Calculated properties

compound	space group	functional	unit cell volume (16 atoms) [Å³]
Al4NAs2Bi	I-4	DFT (LDA)	320.5